Computed values

r²SCAN gives orthorhombic Mg5Ir2Cu [Pbam] a reflectivity (450 nm) of 55 %, a reflectivity (550 nm) of 58 %, a reflectivity (633 nm) of 62 % and a reflectivity (650 nm) of 63 %.
r²SCAN gives cubic V6PtIn [Pm-3] a reflectivity (450 nm) of 60 %, a reflectivity (550 nm) of 63 %, a reflectivity (633 nm) of 61 % and a reflectivity (650 nm) of 62 %.
r²SCAN gives rhombohedral YCuGa2 [R-3m] a reflectivity (450 nm) of 39 %, a reflectivity (550 nm) of 41 %, a reflectivity (633 nm) of 46 % and a reflectivity (650 nm) of 47 %.
r²SCAN predicts that orthorhombic PdInSn [Fmmm] has a reflectivity (450 nm) of 65 %, a reflectivity (550 nm) of 67 %, a reflectivity (633 nm) of 65 % and a reflectivity (650 nm) of 65 %.
r²SCAN predicts that tetragonal La2Rh4GaSn3 [P-4m2] has a reflectivity (450 nm) of 49 %, a reflectivity (550 nm) of 50 %, a reflectivity (633 nm) of 48 % and a reflectivity (650 nm) of 48 %.
r²SCAN gives tetragonal Ta3Nb4Mo [P4/mmm] a reflectivity (450 nm) of 54 %, a reflectivity (550 nm) of 53 %, a reflectivity (633 nm) of 54 % and a reflectivity (650 nm) of 54 %.
r²SCAN predicts that orthorhombic MoGe2 has a reflectivity (450 nm) of 50 %, a reflectivity (550 nm) of 49 %, a reflectivity (633 nm) of 46 % and a reflectivity (650 nm) of 46 %.
r²SCAN predicts that orthorhombic ScTaP [Pnma] has a reflectivity (450 nm) of 46 %, a reflectivity (550 nm) of 49 %, a reflectivity (633 nm) of 54 % and a reflectivity (650 nm) of 54 %.
r²SCAN gives orthorhombic Cu5Ge [Cmmm] a reflectivity (450 nm) of 54 %, a reflectivity (550 nm) of 62 %, a reflectivity (633 nm) of 76 % and a reflectivity (650 nm) of 77 %.
r²SCAN predicts that TaNi15Ge4 [P4/mmm] has a reflectivity (450 nm) of 55 %, a reflectivity (550 nm) of 62 %, a reflectivity (633 nm) of 67 % and a reflectivity (650 nm) of 68 %.
r²SCAN gives hexagonal SrPd6SiAs3 [P-6m2] a reflectivity (450 nm) of 47 %, a reflectivity (550 nm) of 53 %, a reflectivity (633 nm) of 56 % and a reflectivity (650 nm) of 57 %.
r²SCAN gives Th2Cd3Pb3 [Pmmm] a reflectivity (450 nm) of 53 %, a reflectivity (550 nm) of 61 %, a reflectivity (633 nm) of 63 % and a reflectivity (650 nm) of 64 %.
r²SCAN gives orthorhombic La5Pt6 [Cmmm] a reflectivity (450 nm) of 49 %, a reflectivity (550 nm) of 46 %, a reflectivity (633 nm) of 45 % and a reflectivity (650 nm) of 45 %.
r²SCAN predicts that orthorhombic Sr2NiRuIn4 [Amm2] has a reflectivity (450 nm) of 46 %, a reflectivity (550 nm) of 46 %, a reflectivity (633 nm) of 55 % and a reflectivity (650 nm) of 56 %.
r²SCAN gives hexagonal Sc3Ni2PdGa3 [P-62m] a reflectivity (450 nm) of 50 %, a reflectivity (550 nm) of 58 %, a reflectivity (633 nm) of 50 % and a reflectivity (650 nm) of 50 %.
r2SCAN+rVV10 gives CsCl-type USb a reflectivity (450 nm) of 42 %, a reflectivity (550 nm) of 51 %, a reflectivity (633 nm) of 51 % and a reflectivity (650 nm) of 51 %.